According to DFT-r2SCAN, MnPd6Zn3 (space group P21/m) has a ΔE_hull of 6 meV per atom, a cohesive energy (E_coh) of 3.74 eV/atom, a total DOS at the Fermi energy of 0.26 per eV per atom, a bare electronic specific heat coefficient γ of 6.2 mJ/(mol K²) and a D_calc of 10.3 g cm⁻³.
According to DFT-r2SCAN, NiCu4ZnAl2 (space group P4/mmm) has a ΔE_hull of 87 meV per atom, a cohesive energy (E_coh) of 3.82 eV/atom, a total DOS at the Fermi energy of 0.36 per eV per atom, a bare electronic specific heat coefficient γ of 6.72 mJ/(mol K²) and a D_calc of 7.40 g cm⁻³.
At the r2SCAN+rVV10 level, antimony (Sb) (space group I41/amd) shows a ΔE_hull of 159 meV per atom, a cohesive energy (E_coh) of 2.64 eV/atom, a total DOS at the Fermi energy of 0.51 per eV per atom, a bare electronic specific heat coefficient γ of 1.20 mJ/(mol K²), a D_calc of 7.06 g cm⁻³ and a formation energy with SOC of 0.161 eV/atom. As measured, Sb (R-3m) has a cohesive energy of 264.4 kJ/mol. As measured, Sb (amorphous, IV, explosive) has a formation enthalpy of 2.54 kcal/mol (298 K, relative to crystalline Sb III). As measured, Sb (rhombohedral, R-3m) has a Sommerfeld coefficient of 0.105 mJ/(mol K²). As measured, Sb (α, R-3m) has a density of 6697 kg/m³ (298 K).
At the DFT-r2SCAN level, Pd5Pt5Au2 (space group P-1) shows a ΔE_hull of 55 meV per atom, a cohesive energy (E_coh) of 4.65 eV/atom, a total DOS at the Fermi energy of 1.36 per eV per atom, a bare electronic specific heat coefficient γ of 38.5 mJ/(mol K²), a D_calc of 17 g cm⁻³ and a formation energy with SOC of -0.019 eV/atom.
At the DFT-r2SCAN level, V8Ge2C3N3 (space group P-3m1) shows a ΔE_hull of 80 meV per atom, a cohesive energy (E_coh) of 5.92 eV/atom, a total DOS at the Fermi energy of 0.51 per eV per atom, a bare electronic specific heat coefficient γ of 19.2 mJ/(mol K²) and a D_calc of 6.28 g cm⁻³.
According to DFT-r2SCAN, CaAg2Au2 (space group I4/mmm) has a ΔE_hull of 56 meV per atom, a cohesive energy (E_coh) of 3.34 eV/atom, a total DOS at the Fermi energy of 0.35 per eV per atom, a bare electronic specific heat coefficient γ of 4.10 mJ/(mol K²), a D_calc of 10.14 g cm⁻³ and a formation energy with SOC of -0.402 eV/atom.
According to DFT-r2SCAN, La2Ge3Si (space group Imm2) has a ΔE_hull of 30 meV per atom, a cohesive energy (E_coh) of 4.75 eV/atom, a total DOS at the Fermi energy of 0.43 per eV per atom, a bare electronic specific heat coefficient γ of 6.06 mJ/(mol K²) and a D_calc of 6.15 g cm⁻³.
According to DFT-r2SCAN, Y5HfRh6 (space group Immm) has a ΔE_hull of 10 meV per atom, a cohesive energy (E_coh) of 5.84 eV/atom, a total DOS at the Fermi energy of 0.52 per eV per atom, a bare electronic specific heat coefficient γ of 14.8 mJ/(mol K²), a D_calc of 8.81 g cm⁻³ and a formation energy with SOC of -0.876 eV/atom.
At the DFT-r2SCAN level, MoBe22 (space group Fd-3m) shows a ΔE_hull of 21 meV per atom, a cohesive energy (E_coh) of 3.93 eV/atom, a total DOS at the Fermi energy of 0.15 per eV per atom, a bare electronic specific heat coefficient γ of 8.3 mJ/(mol K²) and a D_calc of 2.53 g cm⁻³. As measured, it has a density of 2.485 g/cm³ (X-ray density).
At the DFT-r2SCAN level, Sc12Co5Al (space group Immm) shows a ΔE_hull of 17 meV per atom, a cohesive energy (E_coh) of 4.41 eV/atom, a total DOS at the Fermi energy of 0.74 per eV per atom, a bare electronic specific heat coefficient γ of 31.3 mJ/(mol K²) and a D_calc of 4.14 g cm⁻³.
According to DFT-r2SCAN, Zr2MoAl (space group P4/mmm) has a ΔE_hull of 44 meV per atom, a cohesive energy (E_coh) of 5.46 eV/atom, a total DOS at the Fermi energy of 0.57 per eV per atom, a bare electronic specific heat coefficient γ of 5.40 mJ/(mol K²) and a D_calc of 6.64 g cm⁻³.
According to DFT-r2SCAN, MgSn (space group Pmmn) has a ΔE_hull of 125 meV per atom, a cohesive energy (E_coh) of 2.56 eV/atom, a total DOS at the Fermi energy of 0.31 per eV per atom, a bare electronic specific heat coefficient γ of 1.48 mJ/(mol K²), a D_calc of 4.91 g cm⁻³ and a formation energy with SOC of -0.070 eV/atom.
At the DFT-r2SCAN level, BiTiS2 (space group R-3m) shows a ΔE_hull of 35 meV per atom, a cohesive energy (E_coh) of 4.31 eV/atom, a total DOS at the Fermi energy of 0.55 per eV per atom, a bare electronic specific heat coefficient γ of 5.16 mJ/(mol K²), a D_calc of 6.07 g cm⁻³ and a formation energy with SOC of -1.092 eV/atom.
According to DFT-r2SCAN, BaCo2Al9 (space group P6/mmm) has a ΔE_hull of 0.0 meV per atom, a cohesive energy (E_coh) of 4.07 eV/atom, a total DOS at the Fermi energy of 0.13 per eV per atom, a bare electronic specific heat coefficient γ of 3.7 mJ/(mol K²) and a D_calc of 3.89 g cm⁻³.
At the DFT-r2SCAN level, Ce2Ni3OsSi4 (space group P-4m2) shows a ΔE_hull of 0.0 meV per atom, a cohesive energy (E_coh) of 5.69 eV/atom, a total DOS at the Fermi energy of 0.49 per eV per atom, a bare electronic specific heat coefficient γ of 11.6 mJ/(mol K²), a D_calc of 8.06 g cm⁻³ and a formation energy with SOC of -0.817 eV/atom.
According to DFT-r2SCAN, Pt3InB (space group R-3m) has a ΔE_hull of 0.0 meV per atom, a cohesive energy (E_coh) of 5.57 eV/atom, a total DOS at the Fermi energy of 0.25 per eV per atom, a bare electronic specific heat coefficient γ of 2.95 mJ/(mol K²), a D_calc of 14.72 g cm⁻³ and a formation energy with SOC of -0.406 eV/atom.